First-principles data

compound & space group & method & unit cell volume (Z = 1) [Å³] \\
\hline
Ti-Mo-Ni compound Ti$_{3}$MoNi$_{2}$ & P4/mmm, #123 & HSE06 hybrid DFT & 84.92 \\